Computed values

| Compound | Space group | Method | Conventional cell volume (12 atoms) [Å³] |
|---|---|---|---|
| Ru2Si | Pnma | r2SCAN | 155.8 |